DFT results

Within PET-OMat-S (machine-learned potential), InGa3AlAs5 in R3m, No. 160 is found to have a unit cell volume (hexagonal axes) of 746.9 Å³ and a number of formula units Z of 3.
Within SevenNet-0 (machine-learned potential), TiYAl2O6 in P-3m1 is found to have a unit cell volume of 110.1 Å³ and a number of atoms in the cell of 10.
SiGeO4 in I-4, No. 82 was studied in rigid-ion Morse (force field) (remark: doubtful), where its unit cell volume equals 226.4 Å³ and its number of atoms in the cell equals 12.
Within HSEsol, YAl31Sb16P16 in C2, No. 5 is found to have a unit cell volume of 3117 Å³ and a number of formula units Z of 2.
CaLa2ZrO6 in R3 was studied in HSE06, where its unit cell volume (hexagonal axes, Z = 3) equals 451.1 Å³.
Within PBE, Ba4ScNbSe8 in C2/m, No. 12 is found to have a unit cell volume (28 atoms) of 871.1 Å³.
Within r2SCAN, HfTa7Ge8As7Se in P4mm, No. 99 is found to have a unit cell volume of 412.1 Å³ and a number of formula units Z of 1.
Within PBEsol, HfZrSn2S8 in C222, No. 21 is found to have a unit cell volume of 624.6 Å³, a number of formula units Z of 2 and a volume per atom of 26.03 Å³.
Rb2PbBr4 in Pbam, No. 55 was studied in r2SCAN+rVV10, where its unit cell volume (Z = 2) equals 531.2 Å³ and its volume per atom equals 37.94 Å³.
Within GFN1-xTB (tight binding), In3Ga3P5As in P3m1, No. 156 is found to have a unit cell volume (12 atoms) of 292.5 Å³.
Zr5NiSn3 in P63/mcm, No. 193 was studied in r2SCAN, where its unit cell volume (18 atoms) equals 378.5 Å³ and its volume per atom equals 21.03 Å³.
Within r2SCAN+rVV10, C20H10Cl2N2 in C2/c, No. 15 is found to have a unit cell volume (136 atoms) of 1439 Å³.
Within r2SCAN+D3(BJ), Al2S3 in C2/m, No. 12 is found to have a unit cell volume (Z = 4) of 445.9 Å³.
Within r2SCAN, Hf5Ti2B2 in P-6m2, No. 187 is found to have a unit cell volume of 154.3 Å³ and a number of atoms in the cell of 9.
TaPt3 in P21/m, No. 11 was studied in rev-vdW-DF2, where its unit cell volume equals 250.9 Å³, its number of atoms in the cell equals 16 and its volume per atom equals 15.68 Å³.
Within r2SCAN+rVV10, Zn3PCl3 in Pm, No. 6 is found to have a unit cell volume (7 atoms) of 164.5 Å³.
Within MACE-MPA-0 (machine-learned potential), Ba3Pd3Zn3CdSi2 in Cm is found to have a unit cell volume of 606.3 Å³ and a number of formula units Z of 2.
C14H10Br4FeS9 in P-1 was studied in LDA, where its unit cell volume (76 atoms) equals 1101 Å³ and its volume per atom equals 14.49 Å³.
Within r2SCAN, Mn2Pd3Pt3 in Pmmm, No. 47 is found to have a unit cell volume of 119.0 Å³ and a number of atoms in the cell of 8.
Cs2In2(Te4O10)(TeO3)2 in P-1, No. 2 was studied in PBEsol, where its unit cell volume equals 467.5 Å³ and its number of formula units Z equals 1.
BaSrGa8 in C2/m, No. 12 was studied in RPBE, where its unit cell volume equals 475.3 Å³, its number of formula units Z equals 2 and its volume per atom equals 23.76 Å³.
Within PET-OMat-S+D3(BJ) (machine-learned potential), wurtzite GaAs is found to have a unit cell volume of 91.82 Å³ and a number of formula units Z of 2.
Zr3N4 in R-3m was studied in PET-OMat-S (machine-learned potential), where its unit cell volume (hexagonal axes) equals 260.8 Å³ and its number of formula units Z equals 3.
Within MS0, PbAl2Si2O8 in P-3, No. 147 is found to have a unit cell volume of 180.4 Å³ and a number of atoms in the cell of 13.